- sarcopside-type Ni3P2O8: r2SCAN+U free path beyond which half of the heat is carried at 300 K by the Boltzmann equation in r2SCAN+U 48.5 nm, share of the heat-carrying phonons' scattering that is by four-phonon collisions at 300 K by the Boltzmann equation in r2SCAN+U 3.5 %, rise in the lattice thermal conductivity in r2SCAN+U at 300 K with one isotope of each element 0.96 %